Simulation summary

trigonal Fr2 Ge2 O7 Pb2 in P3̄m1; HSE; theoretical minimum direct energy gap 4.52 eV; theoretical band gap with SOC 4.34 eV; theoretical smallest same-k valence-to-conduction gap with SOC 4.45 eV